Computed values

formula & space group & system & method & computed Eg^dir [eV] \\
\hline
CBrN & Pmmn, orthorhombic & +0.8% isotropic strain within the (010) plane & r2SCAN+D3(BJ) & 5.482 \\